Computed values

LiAl(CN2)2 in Pbcn, #60 was studied in B3LYP, where its unit-cell volume equals 324.5 Å³ and its number of formula units Z equals 4.

ZrNbNi2Ge4 in P4mm was studied in r2SCAN meta-GGA, where its volume of the conventional unit cell (Z = 1) equals 123.9 Å³ and its volume per atom equals 15.49 Å³.

Within SevenNet-l3i5+D3(BJ) (machine-learned potential), YTaO4 in P-4m2, #115 is found to have a conventional cell volume of 68.06 Å³ and a number of formula units Z of 1.

Within BEEF-vdW, Sr2AgSn3 in Cm, #8 is found to have a volume of the conventional unit cell of 364.9 Å³ and a number of atoms in the cell of 12.

Within EAM (force field), Pd8NiPt3 in P1, #1 is found to have a volume of the conventional unit cell (Z = 1) of 173.7 Å³.

Within r²SCAN+rVV10, CaBeB in Pmma, #51 is found to have a cell volume of 88.08 Å³, a number of atoms in the cell of 6 and a volume per atom of 14.68 Å³.

RbLaPuCl6 in P-31c was studied in r²SCAN+rVV10, where its volume of the conventional unit cell (Z = 2) equals 624.8 Å³ and its volume per atom equals 34.71 Å³.

Within EAM (force field), Fe5PdNi6 in Cmmm, #65 is found to have a unit cell volume of 278.8 Å³ and a number of atoms in the cell of 24.